Simulation summary

| compound | space group | functional | remark | result |
|---|---|---|---|---|
| tetragonal MoFe$_4$ | #87 | DFT (r2SCAN) | doubtful | magnetic moment 8.97 μB/formula unit |
| Sr2MgUO6 | P21/c | DFT (r2SCAN) | - | total magnetization per formula unit 0.00 Bohr magnetons |
| rhombohedral FeF$_3$ | #155 | r2SCAN+U | - | total magnetic moment per formula unit 0.00 μB |
| orthorhombic Ti$_3$W$_{13}$ | #38 | DFT (r2SCAN) | - | net moment per formula unit 0.00 μB |